Calculated properties

Q: What does r²SCAN give for a neutral In vacancy in Tb2Au2In (space group P4/mbm) (In-rich) (remark: ends as Au on In's site beside a vacancy of Au)?
A: The E_f (unrelaxed) is 2.27 eV.

Task: estimate the r²SCAN result for v_{O} (q = 0) in La2 O7 Si2 (space group P1, triclinic) (1a site (0.32, 0.82, 0.27), O-rich conditions).
Answer: E_f (unrelaxed) 6.40 eV and change in total magnetic moment 0.0 Bohr magnetons

Q: What does r²SCAN give for v_{O} (q = 0) in barium tin oxide (Ba₃Sn₂O₇) (space group I4/mmm, tetragonal) (Wyck. 2b, frac. coords. 0 0 0.5, O-rich environment)?
A: The E_f (unrelaxed) is 4.65 eV and the change in total magnetic moment is 0.0 Bohr magnetons.

Q: What does r²SCAN give for v_{Ba} (q = 0) in barium copper antimonide (BaCu₂Sb₂) (space group I4/mmm, tetragonal) (4e site (0, 0, 0.33), under Ba-rich conditions)?
A: The E_f (unrelaxed) is 3.88 eV and the change in total magnetic moment is 0.0 Bohr magnetons.

Task: estimate the r²SCAN result for v_{B} (q = 0) in iridium boride (IrB) (space group Cmcm, orthorhombic) (boron-rich environment).
Answer: E_f (unrelaxed) 1.20 eV and change in total magnetic moment 0.0 Bohr magnetons

Q: What does r²SCAN give for a neutral P vacancy in ZrCr5P3 (space group P21/m) (site 2e at 0.57 0.25 0.83, P-rich)?
A: The E_f (unrelaxed) is 4.10 eV and the change in total magnetic moment is 1.1 Bohr magnetons.

Task: estimate the r²SCAN result for Va_{V} (q = 0) in strontium bismuth vanadium oxide (SrBi₆V₄O₂₀) (space group P1̄, triclinic) (Wyckoff 2i, x = 0.05, y = 0.28, z = 0.76, vanadium-rich growth).
Answer: E_f (unrelaxed) 16.87 eV and change in total magnetic moment 1 Bohr magnetons

Q: What does r²SCAN give for a neutral Sc vacancy in ScGa3N4 (space group Cm) (Sc-rich)?
A: The E_f (unrelaxed) is 9.85 eV and the change in total magnetic moment is 3 Bohr magnetons.

Task: estimate the r²SCAN result for Va_{Se} (q = 0) in vanadium selenide (V₂Se₃) (space group P2₁/m, monoclinic) (2e site (0.74, 0.25, -0.0), under Se-rich conditions).
Answer: E_f (unrelaxed) 3.14 eV and change in total magnetic moment 1.7 Bohr magnetons

Task: estimate the r²SCAN result for a neutral N vacancy in MgMoN2 (space group P63/mmc) (N-rich).
Answer: E_f (unrelaxed) 3.81 eV and change in total magnetic moment 1 Bohr magnetons

Task: estimate the r²SCAN result for v_{B} (q = 0) in B1 Ba1 F2 In1 O3 (space group P6₃/m, hexagonal) (boron-rich environment).
Answer: E_f (unrelaxed) 11.09 eV and change in total magnetic moment 1 Bohr magnetons

Task: estimate the r²SCAN result for v_{Zn} (q = 0) in ordered CaMg₀.₅Zn₂.₅ (space group Cmcm, orthorhombic) (Zn-rich growth conditions, 4c site at fractional coordinates (0, 0.39, 0.25)) (remark: ends as Mg on Zn's site beside a vacancy of Mg).
Answer: E_f (unrelaxed) 1.21 eV

Q: What does r²SCAN give for v_{O} (q = 0) in double perovskite Ba₂MgUO₆ (oxygen-rich environment)?
A: The E_f (unrelaxed) is 5.33 eV and the change in total magnetic moment is 2 Bohr magnetons.

Q: What does r²SCAN give for a neutral Al vacancy in Zr2Al3 (space group Fdd2) (site 16b at 0.07 0.12 0.51, Al-rich)?
A: The E_f (unrelaxed) is 2.73 eV and the change in total magnetic moment is 0.0 Bohr magnetons.

Task: estimate the r²SCAN result for v_{Ti} (q = 0) in aluminum titanium nitride (Al₃TiN₄) (space group Pm3̄m, cubic) (titanium-rich environment).
Answer: E_f (unrelaxed) 3.13 eV

Q: What does r²SCAN give for v_{Te} (q = 0) in Ge1 Hf1 Te1 (space group P4/nmm, tetragonal) (tellurium-rich environment)?
A: The E_f (unrelaxed) is 3.54 eV.